Simulation summary

r²SCAN predicts that Co3Ni13 (space group Amm2) has an electron occupation of the 3d subshell per cobalt atom of 7.7, a centroid of the occupied Co 3d PDOS (E<sub>F</sub> = 0) of -3.11 eV, an electron occupation of the 3d subshell per nickel atom of 8.8 and a centroid of the occupied Ni 3d PDOS (E<sub>F</sub> = 0) of -2.43 eV.
r²SCAN predicts that Mo2Ni5Pt2 (space group C2/m) has an electron occupation of the 4d subshell per molybdenum atom of 5.3, a centroid of the occupied Mo 4d PDOS (E<sub>F</sub> = 0) of -3.42 eV, an electron occupation of the 3d subshell per nickel atom of 8.8, a centroid of the occupied Ni 3d PDOS (E<sub>F</sub> = 0) of -2.12 eV, an electron occupation of the 5d subshell per platinum atom of 8.9 and a centroid of the occupied Pt 5d PDOS (E<sub>F</sub> = 0) of -4.29 eV.
r²SCAN gives Mg<sub>5</sub>Ag<sub>5</sub>Zn<sub>2</sub> (space group #166) an electron occupation of the 4d subshell per silver atom of 9.9, a centroid of the occupied Ag 4d PDOS (E<sub>F</sub> = 0) of -5.39 eV, an electron occupation of the 3d subshell per zinc atom of 10 and a centroid of the occupied Zn 3d PDOS (E<sub>F</sub> = 0) of -7.58 eV.
r²SCAN gives Hf<sub>3</sub>TaSb (space group #12) an electron occupation of the 5p subshell per antimony atom of 3.6 and a centroid of the occupied Sb 5p PDOS (E<sub>F</sub> = 0) of -3.91 eV.